First-principles data

| compound | symmetry | functional | result |
|---|---|---|---|
| CsK2BSe3 | Pmmn | r2SCAN+rVV10 | occupied Se 4p band center relative to the valence band maximum -1.71 eV |
| monoclinic Ba2GaGeP | P21/m, monoclinic | r2SCAN+rVV10 | occupied Ge 4s band center relative to the valence band maximum -7.67 eV; germanium 4p occupation number per atom 3.5; occupied Ge 4p band center relative to the valence band maximum -1.49 eV; phosphorus 3p occupation number per atom 4.6; occupied P 3p band center relative to the valence band maximum -1.91 eV |
| cubic Cs2LiAmCl6 | Fm-3m, cubic | r2SCAN+rVV10 | occupied Cl 3p band center relative to the valence band maximum -2.58 eV |
| monoclinic BaPbSn2Se4 | P2/m, monoclinic | r2SCAN+rVV10 | occupied Sn 5s band center relative to the valence band maximum -5.68 eV; tin 5p occupation number per atom 1.7; selenium 4p occupation number per atom 4.8; occupied Se 4p band center relative to the valence band maximum -2.55 eV |
| orthorhombic Cs2SnI3Cl | Immm, orthorhombic | r2SCAN+rVV10 | occupied I 5p band center relative to the valence band maximum -2.56 eV; chlorine 3p occupation number per atom 5.5; occupied Cl 3p band center relative to the valence band maximum -3.73 eV |
| trigonal TlAgTeBr6 | P312, trigonal | r2SCAN+rVV10 | occupied Te 5s band center relative to the valence band maximum -11.50 eV; tellurium 5p occupation number per atom 2.8; bromine 4p occupation number per atom 5.3; occupied Br 4p band center relative to the valence band maximum -2.31 eV |
| monoclinic Na2Ag2NpS4 | C2/m, monoclinic | r2SCAN | occupied S 3p band center relative to the valence band maximum -2.41 eV |
| tetragonal AuAl5Te8 | P-42m, tetragonal | r2SCAN+rVV10 | occupied Te 5p band center relative to the valence band maximum -3.18 eV |